DFT results

Within LDA, cubic rubidium hexafluorogermanate is found to have a unit cell volume of 564.7 Å³ and a number of formula units Z of 4. CoGe53 (F-43m, #216) was studied in r2SCAN, where its unit cell volume (216 atoms) equals 4908 Å³ and its volume per atom equals 22.72 Å³. Al2Si2O7 (C2/c, #15) was studied in r2SCAN, where its unit cell volume (44 atoms) equals 462.9 Å³. Within r2SCAN, InY3BaSi2 (Pmmn, #59) is found to have a unit cell volume (14 atoms) of 399.3 Å³. Al2Co3Si3O12 (Ia-3d, #230) was studied in optB88-vdW, where its unit cell volume equals 1525 Å³ and its number of atoms in the cell equals 160. hcp La (P63/mmc) was studied in r2SCAN, where its unit cell volume equals 75.92 Å³ and its number of atoms in the cell equals 2. SnGaCuSe4 (I-4, #82) was studied in r2SCAN, where its unit cell volume equals 352.1 Å³, its number of atoms in the cell equals 14 and its volume per atom equals 25.15 Å³. Within r2SCAN, WTiN3 (Cm, #8) is found to have a cell volume V (150 atoms) of 1464 Å³.